Compound	Space group	Theory	net magnetic moment [μB per formula unit]
La2(SO4)(SeO3)2	C2/c	r²SCAN	0.00